Computed values

Crystal; Space group; System; Functional; net spin magnetization integrated over the cell [Bohr magnetons]; Largest atomic spin magnetic moment [Bohr magnetons]
half-Heusler TiPtGe; F-43m; Cr substituting for Ge, 1 in 8; optB88-vdW; 2; 2.773
KBPO4F; Cc; neutral P vacancy, 48-atom cell; PBEsol+D3(BJ); 1; 0.757